{"compound": "tetragonal GaMoW", "space_group": "I4mm, #107", "method": "DFT-r2SCAN", "remark": "doubtful", "phonon-limited in-plane resistivity ρab at room temperature [uOhm cm]": 78.72, "c-axis resistivity due to electron-phonon scattering at room temperature [uOhm cm]": 47.79, "EPC constant λ": 1.924, "electron mean free path (EMFP) at room temperature [nm]": 2.006}